paraelectric SbSI (space group Pnma); MS2; unit cell volume: 376.6 Å³; number of formula units Z: 4